When AlCu2Er6(031) (#71) is calculated with r2SCAN, the surface energy is 1.32 J/m².
When the (001) surface of Ag2VF6 (P42/mnm) (ending in Ag over 2 F) is calculated with r²SCAN+U, the surface energy is 0.29 J/m².